DFT results

cubic SrMoO$_3$ (Pm-3m) by DFT (r2SCAN) => lowest principal plasma energy 1.95 eV, α$_{sol}$ (flat surface) 46 %, negative of the ratio of the real to the imaginary part of the permittivity at 633 nm 1.20, reflectance at 633 nm 66 %, light transmittance τ$_v$ of a layer of thickness 10 nm under daylight illumination 73 %, 633 nm reflectivity contrast between light polarizations 7 points